DFT results

| crystal | space group | theory | polycrystalline longitudinal sound velocity [km s⁻¹] | polycrystalline shear wave velocity [km s⁻¹] | θD^el [K] |
|---|---|---|---|---|---|
| GaPd | Pm3̄m, No. 221 | PET-OMAD-S (machine-learned potential) | 4.293 | 1.772 | 245.6 |
| Al₃InSbAs₃ | Pmm2, No. 25 | GGA-PBEsol | 4.926 | 2.732 | 307.0 |